## C4H7I2NS2 [Cc]
SevenNet-l3i5 (machine-learned potential) results
volume of the conventional unit cell: 1218 Å³
number of formula units Z: 4

## Zr4N4SeBr2 [R-3m]
r2SCAN+D4 results
cell volume (hexagonal axes): 569.6 Å³
number of atoms in the cell: 33

## Mg2NiAg3 [R-3m]
PBEsol results
cell volume V (hexagonal axes, 18 atoms): 310.0 Å³

## C26H34N2O4 [P-1]
r2SCAN+rVV10 results
volume of the conventional unit cell (66 atoms): 539.9 Å³

## NiGeAs [F-43m]
SevenNet-0 (machine-learned potential) results
volume of the conventional unit cell (Z = 4): 196.6 Å³

## SrCu2O2 [I4_1/amd]
rigid-ion Morse (force field) results
remark: doubtful: it relaxed to a cell whose proportions differ from the given one's by over 8%
unit-cell volume (Z = 4): 273.3 Å³

## LaC2 (lanthanum dicarbide) [Fm-3m]
PBEsol results
volume of the conventional unit cell: 204.7 Å³
number of atoms in the cell: 12

## CaRuAl2 [P4/mmm]
HSE06 results
unit-cell volume (Z = 1): 72.31 Å³

## MoRuAl [I4mm]
PBEsol results
conventional cell volume: 84.12 Å³
number of atoms in the cell: 6

## Li2NiAl3 [R-3m]
PBE results
unit cell volume (hexagonal axes, Z = 3): 281.9 Å³

## MnSc2S4 [Fd-3m]
r²SCAN results
unit-cell volume: 1193 Å³
number of formula units Z: 8

## ZrCl3 (zirconium trichloride) [P6_3/mcm]
r2SCANh results
cell volume: 227.8 Å³
number of formula units Z: 2

## hexagonal close-packed cadmium
LDA results
cell volume V: 39.53 Å³
number of atoms in the cell: 2

## Mo2Ti3Mn [R-3m]
r²SCAN results
volume of the conventional unit cell (hexagonal axes, 18 atoms): 273.4 Å³
volume per atom: 15.19 Å³

## Rb2PtS2 [Cmc21]
r2SCAN+rVV10 results
cell volume V: 532.6 Å³
number of atoms in the cell: 20
volume per atom: 26.63 Å³

## A15 V3Ge
BEEF-vdW results
unit cell volume: 108.2 Å³
number of formula units Z: 2
volume per atom: 13.53 Å³

## Li3MnAg4Sn4 [P-43m]
r²SCAN results
unit cell volume: 258.8 Å³
number of formula units Z: 1
volume per atom: 21.57 Å³

## Na5Co3O8 [C2/m]
r²SCAN results
unit cell volume (Z = 2): 309.8 Å³

## Sn2SSeTe2 [P3m1]
HSE06+D3(BJ) results
unit cell volume: 156.4 Å³
number of atoms in the cell: 6
volume per atom: 26.06 Å³

## PtHgSeTe [P4/mmm]
optB88-vdW results
volume of the unit cell: 94.34 Å³
number of formula units Z: 1

## ZrPtSi [Pnma]
PET-MAD-S 1.6 (machine-learned potential) results
conventional cell volume: 196.5 Å³
number of atoms in the cell: 12

## Na2TaBiO6 [R3]
MACE-MPA-0 (machine-learned potential) results
conventional cell volume (hexagonal axes): 391.4 Å³
number of atoms in the cell: 30
volume per atom: 13.05 Å³

## Mn5Ni [Pmmm]
PBEsol results
unit cell volume: 62.41 Å³
number of atoms in the cell: 6

## Ge2SeSO6 [Pm]
PBEsol results
unit cell volume (Z = 1): 155.9 Å³

## FeNiSi4 [P4/mmm]
r²SCAN results
conventional cell volume: 76.44 Å³
number of atoms in the cell: 6

## NaMgSb [P4/nmm]
r²SCAN results
unit cell volume (Z = 2): 164.6 Å³

## AuInSn [Amm2]
PBEsol results
cell volume (Z = 8): 575.8 Å³

## Zn2SSe [Pmn2_1]
PET-OMat-S (machine-learned potential) results
conventional cell volume: 174.8 Å³
number of formula units Z: 2

## Cr3Al [Pm-3n]
WC results
volume of the unit cell: 94.48 Å³
number of formula units Z: 2

## LiCuGa2SeS3 [P1]
HSEsol results
cell volume V (8 atoms): 156.2 Å³

## Nb2O5 (niobium(V) oxide) [Pmm2]
PBEsol results
unit cell volume: 172.2 Å³
number of atoms in the cell: 14

## L21 VMn2Al
LDA results
remark: doubtful
conventional cell volume: 182.3 Å³
number of formula units Z: 4